Computed values

Crystal	Space group	Theory	Result
KLi2Sb	Fm-3m	LDA	unit-cell volume 339.7 Å³; number of formula units Z 4
Pd14PtSe	Amm2	r²SCAN	unit-cell volume (Z = 2) 486.1 Å³
PdCu2	Fd-3m	HSE06	unit-cell volume 311.6 Å³; number of atoms in the cell 24; volume per atom 12.99 Å³
InNaS	R-3m	PBEsol	unit-cell volume (hexagonal axes) 970.1 Å³; number of atoms in the cell 36; volume per atom 26.95 Å³
La4BiAsSb2	P2/m	r²SCAN+D3(BJ)-ATM+SOC	unit-cell volume (8 atoms) 270.2 Å³
CdTe	C2	Stillinger-Weber (force field)	unit-cell volume (Z = 6) 384.7 Å³
Sc4SbS3	C2/m	r²SCAN+rVV10	unit-cell volume (Z = 2) 309.1 Å³
In5N2P2Sb	I-4m2	PET-OMAD-S (machine-learned potential)	unit-cell volume (Z = 2) 449.2 Å³
Al2Ga2PBi2Sb	C2	PET-MAD-S 1.6 (machine-learned potential)	unit-cell volume 448.5 Å³; number of formula units Z 2
Hf6IrGa2	I4/mcm	r²SCAN	unit-cell volume (Z = 4) 701.3 Å³
ordered SnS0.5Se1.5	P-3m1	MACE-MPA-0+D3(BJ) (machine-learned potential)	unit-cell volume 298.7 Å³; number of atoms in the cell 12
Zr2Ga3	Fdd2	PBEsol	unit-cell volume (Z = 8) 702.0 Å³